DFT results

At the r2SCAN+rVV10 level, V₂O₅ (C2/m) shows a volume of the unit cell (Z = 4) of 348.9 Å³ and a volume per atom of 12.46 Å³.
According to DFT-r2SCAN, Cu3PtO4 (P2/c) has a unit cell volume (16 atoms) of 180.8 Å³.
According to AM05, LaB₆ (Pm3̄m) has a unit-cell volume (7 atoms) of 70.35 Å³ and a volume per atom of 10.05 Å³.
According to DFT-r2SCAN, Cd₃SeTe₂ (P3̄m1) has a unit cell volume of 158.5 Å³ and a number of formula units Z of 1.